First-principles data

Compound & Symmetry & Functional & Remark & top zone-centre optical mode [cm⁻¹] \\
\hline
cadmium tin nitride & I$\bar{4}$2d, #122 & PBEsol+SOC & without LO-TO splitting & 652 \\